DFT results

WC in P6₃mc, #186 was studied in PET-OMAD-S (machine-learned potential), where its volume of the conventional unit cell equals 201.3 Å³ and its number of atoms in the cell equals 16. Na₂CaPd₂ in I4/mmm, #139 was studied in r2SCAN meta-GGA, where its volume of the conventional unit cell equals 231.1 Å³ and its number of atoms in the cell equals 10. FeCo₂Ni in R3m, #160 was studied in EAM (force field), where its volume of the conventional unit cell (hexagonal axes, 12 atoms) equals 134.0 Å³. Within r2SCAN meta-GGA, GaVO₄ in Pc, #7 is found to have a volume of the conventional unit cell (12 atoms) of 227.3 Å³. LiGe₂ in R3̄m, #166 was studied in PET-OMat-S (machine-learned potential), where its volume of the conventional unit cell (hexagonal axes, Z = 3) equals 179.4 Å³. La₂Pd₄Pt₂B in I4/mmm, #139 was studied in r2SCAN meta-GGA, where its volume of the conventional unit cell equals 315.7 Å³ and its number of atoms in the cell equals 18. Within r2SCAN+rVV10, K₂Te in P6̄2m, #189 is found to have a volume of the conventional unit cell of 358.7 Å³ and a number of atoms in the cell of 9. PmCuGe in P-6m2 was studied in r2SCAN meta-GGA, where its volume of the conventional unit cell (3 atoms) equals 61.68 Å³. Lu₅ScAl₂N in I4mm, #107 was studied in r2SCAN meta-GGA, where its volume of the conventional unit cell (18 atoms) equals 390.1 Å³ and its volume per atom equals 21.67 Å³. La₂IrIn₈ in P4/mmm, #123 was studied in r2SCAN meta-GGA, where its volume of the conventional unit cell (11 atoms) equals 277.6 Å³. Within PET-OMAD-S (machine-learned potential), ordered Al₀.₇₅Ga₀.₂₅P₀.₅As₀.₅ in Pm, #6 is found to have a volume of the conventional unit cell of 172.6 Å³, a number of atoms in the cell of 8 and a volume per atom of 21.57 Å³. PtPdGe₂ in Pmn2₁, #31 was studied in DFT (PBEsol), where its volume of the conventional unit cell (Z = 2) equals 128.1 Å³. Within EAM (force field), AlPb in P4/mmm, #123 is found to have a volume of the conventional unit cell (2 atoms) of 49.12 Å³. Within PET-OMat-S (machine-learned potential), Ti₂PtAl₃ in P3m1, #156 is found to have a volume of the conventional unit cell of 98.57 Å³ and a number of atoms in the cell of 6. HgSn₃S₄ in R3̄m, #166 was studied in r2SCAN meta-GGA, where its volume of the conventional unit cell (hexagonal axes) equals 564.1 Å³ and its number of atoms in the cell equals 24. K₂AgVS₄ in Fddd, #70 was studied in r2SCAN meta-GGA, where its volume of the conventional unit cell equals 1683 Å³ and its number of atoms in the cell equals 64.